| Compound | Space group | Theory | Remark | Total spin moment per formula unit [μB] |
|---|---|---|---|---|
| NiPt₂ | P-3m1, No. 164 | WC | other calculations of this phase find no net moment | 1.43 |